Simulation summary

BaLaNbVO₆ (Pc) was studied in r2SCAN meta-GGA, where its density equals 6.54 g/cm³ and its cohesion energy equals 6.59 eV atom⁻¹. HfZrTi₂N₄ (Cm) was studied in DFT (PBEsol), where its length of lattice vector a equals 10.27 Å, its b lattice parameter equals 3.099 Å, its cell parameter along the c axis equals 5.380 Å, its density equals 8.302 g/cm³, its average nearest-neighbor distance equals 2.139 Å and its β (conventional cell) equals 99.92 degrees. ErMgF₅ (P2₁/m) was studied in r2SCAN meta-GGA, where its density equals 4.68 g/cm³. Within DFT (PBEsol), sudburyite (PdSb) (P63/mmc) is found to have a θD from the mean sound velocity of 237.5 K. Within r2SCAN+rVV10, Cs₂AgNbSe₄ (Fddd) is found to have a density of 4.71 g/cm³, a decomposition energy ΔEd (compound minus competing phases) of -24 meV/atom and a cohesion energy of 3.91 eV atom⁻¹. Ba2YGaTe5 (Cmc21) was studied in r2SCAN meta-GGA, where its density equals 5.44 g/cm³, its decomposition energy ΔEd (compound minus competing phases) equals 7 meV/atom and its cohesion energy equals 4.04 eV atom⁻¹. TiAl₂B₆ (R3̄m) was studied in PET-OMAD-S (machine-learned potential), where its heat of formation equals -0.4 eV atom⁻¹. ScIn₂N₃ (Cmc2₁) (uniaxial strain ∥ [001]: +1%, transverse dimensions constant) was studied in HSE06 hybrid DFT, where its calculated E_gap equals 2.5 eV.